Simulation summary

ordered W₀.₅Mo₀.₅Se₁.₅S₀.₅ (space group P3m1), T = 300 K by r²SCAN+rVV10 => lattice thermal conductivity along the a axis within a single 100 nm grain 26 W/m-K, κL ∥ b (within one 100 nm grain) 26 W/m-K, intragranular κ_lat along the c axis (grain size 100 nm) 0.39 W/m-K
CrNbTe4 (space group P2/m) by r²SCAN+rVV10 => chromium electric field gradient (Vzz) 2.39 ×10²¹ V/m², quadrupole asymmetry parameter for chromium 0.87, magnitude of e²qQ/h at the Cr site 8.66 MHz, highest nuclear quadrupole resonance frequency of chromium 4.84 MHz, niobium electric field gradient (Vzz) -6.60 ×10²¹ V/m², quadrupole asymmetry parameter for niobium 0.34
Ga2O3 (space group C2/m), B migration by the vacancy mechanism, β-phase, on Ga's site, paired with a vacancy of Ga, charge -3 by DFT (r2SCAN) => migration barrier along [0 1 0] 2.10 eV, highest transition-state energy among solute hops 1.72 eV, upper bound to the energy barrier for 2D migration in the (2 0 1̄) plane 2.98 eV, upper bound on the 3D migration barrier 3.48 eV
Rb₄HgBi₂ (space group R3̄m) by r²SCAN+rVV10 shifted to the HSE06 gap => refractive index in the long-wavelength limit 2.56, clamped-ion dielectric permittivity ε(∞) 6.57, real part of the complex refractive index at 589 nm 3.78, birefringence Δn at long wavelengths 0.828, birefringence Δn at 589 nm 2.923, lowest photon energy with direct absorption coefficient α_dir ≥ 1 μm⁻¹ 1.52 eV
CoNi₂Pt (space group I4/mmm) by DFT (r2SCAN) => colour parameter L* 86, color coordinate a* 0.00, CIELAB yellow-blue coordinate b* -1, chroma C* 1
WTa3 (space group Cmmm) by GAM => lowest q = 0 optical phonon frequency ν_opt (minus sign if imaginary) 69.70 cm⁻¹
KPdCl₂F (space group P4/mmm) by DFT (r2SCAN) => formation enthalpy -1.57 eV atom⁻¹
Mg3Hg (space group P63/mmc) by DFT (r2SCAN) => avg. Bader charge (Mg) 1.41 e, avg. Bader charge (Hg) -4.24 e
MgHg2S3 (space group Imm2), (110) surface, ending in half a plane of Mg over S, from the bulk band edges by r²SCAN+rVV10 => surface EA 5.38 eV
Fe₇₄B₁₈P₈ metallic glass by DFT (r2SCAN) (remark: a learned potential made the glass) => density (d) 7.115 g cm⁻³, mean coordination 12.005, mean bond distance 2.471 Å, energy of formation ΔEf -0.044 eV atom⁻¹
Co2PaUO8 (space group I-4m2) by r²SCAN+U => energy above the convex hull 101 meV/atom, theoretical density 7.53 g cm⁻³
Er2Mo3O10(SeO3)2·H2O (space group P21/m) by DFT (r2SCAN) => 5d orbital population per Er atom (occupied states) 1.1, occupied Er 5d band center relative to the valence band maximum -3.91 eV, 4d orbital population per Mo atom (occupied states) 3.3, occupied Mo 4d band center relative to the valence band maximum -5.04 eV, 1s orbital population per H atom (occupied states) 0.4, occupied H 1s band center relative to the valence band maximum -7.13 eV
nickel (111)/YCu₅ (0001) interface by r²SCAN+rVV10 => work of separation 3.92 J m⁻², closest atomic contact across the interface 2.46 Å, contact potential difference Φ(Ni) − Φ(YCu₅) 0.761 eV
RuW2N3 (space group Cm), on the lattice of TiW2N3 by DFT (r2SCAN) => ⟨dNN⟩ 2.055 Å, Ru-site bond length averaged over the 6 nearest neighbours 2.267 Å
CaBiO₂Cl (space group P2₁/m), T = 600 K by DFT (r2SCAN) => a-axis lattice thermal conductivity 0.86 W/m-K, lattice thermal conductivity along [010] 2.6 W/m-K, c-axis lattice thermal conductivity 1.6 W/m-K
Zn₃GaB₆PO₁₂ (space group R3m), electrons by r²SCAN + SOC => thermopower at 900 K for a doping level of 1e+18 cm⁻³ -589 uV/K, thermopower at 900 K for a doping level of 1e+19 cm⁻³ -392 uV/K, thermopower at 900 K for a doping level of 1e+20 cm⁻³ -208 uV/K, thermopower at 900 K for a doping level of 1e+21 cm⁻³ -92 uV/K
ordered Hg₀.₅Zn₀.₅S (space group P4̄m2) by DFT (r2SCAN) => largest longitudinal component of the piezoelectric stress tensor in any direction 0.61 C/m², maximum longitudinal piezoelectric strain constant 10.0 pC/N, max. piezo charge constant d (shear mode) 21.7 pC/N, magnitude of the piezoelectric charge constant under hydrostatic pressure 0.0 pC/N, maximum longitudinal g coefficient 68.3 mV m/N, maximum thickness-mode electromechanical coupling coefficient k_t² 2.4 %
TiTe2S (space group P21/m) by r²SCAN+D3(BJ) => ⟨dNN⟩ for S 2.472 Å, ⟨dNN⟩ for Te 2.656 Å
Sr₆Ag₂In (space group Immm) by DFT (r2SCAN) => avg. Bader charge (Ag) -1.71 e, avg. Bader charge (In) -2.49 e
CdZnPdF₆ (space group P3̄1c) by DFT (r2SCAN) => net magnetic moment μ 0.00 Bohr magnetons per atom
C8H7KO2Se (space group P21/c) by r²SCAN+rVV10 => 2p orbital population per O atom (occupied states) 4.4, occupied O 2p band center relative to the valence band maximum -4.85 eV, 4p orbital population per Se atom (occupied states) 4.5, occupied Se 4p band center relative to the valence band maximum -0.98 eV
Ba₂NiCuZn₆ (space group Fm3̄m) by DFT (r2SCAN) => V/N 21.5 Å³ per atom
K2NaZnF6 (space group Fm-3m) by r²SCAN+SOC (remark: doubtful: the average over energy may be far from the value at the Fermi level itself, and can even change the other way) => average DOS within approximately ±0.2 eV of the Fermi level 0.842 states/eV per atom
InGa₂Te₃ (space group C2/m), hydrogen interstitial by r²SCAN+rVV10 with HSE06 band edges => trap level Et − Ev (+/-) 0.92 eV, trap depth Ec − Et (+/-) 0.70 eV
UTe₂I₂ (space group C2/m) by r²SCAN+rVV10 => energy cost of exfoliation per unit area (ΔE_exf) 14.6 meV Å⁻², exfoliation energy 79 meV/atom, depth of the monolayer valence band maximum below the vacuum level 5.63 eV
Zr₂PtSi (space group Amm2) by DFT (r2SCAN) => avg. Bader charge (Zr) 1.61 e, avg. Bader charge (Pt) -2.11 e, avg. Bader charge (Si) -1.10 e
Cs₂Li₂CeSe₄ (space group C2/m) by hybrid DFT (HSE06) => calculated band gap 1.69 eV
Cu₂ZnSbS₄ (space group I4̄2m) by DFT (r2SCAN) => 5p orbital population per Sb atom (occupied states) 2.4, 3p orbital population per S atom (occupied states) 4.9, centroid of the occupied S 3p PDOS (EF = 0) -4.16 eV
Y3GaO6 (space group Cmc21) by DFT (r2SCAN) => upper bound on the polarization switching barrier 217 meV/atom, upper limit on the depth of the polar energy well 217 meV/atom, upper limit on the intrinsic ferroelectric switching field Esw 204 MV/cm, E_nonpolar − E_polar 217 meV/atom
FeVO₄·H₂O (space group P1̄) by r²SCAN+U => calculated minimum direct energy gap 2.75 eV
SrCaMnWO₆ (space group F4̄3m) by r²SCAN+U shifted to the HSE06 gap => α_dir(589 nm) 0.00 per μm, η_max of an ideal 0.5 μm thick solar cell (direct transitions only) 6.3 %
Hf₂GaBi₃ (space group P4̄m2) by DFT (r2SCAN) => ⟨ε2^inter⟩ (800–2500 nm) 27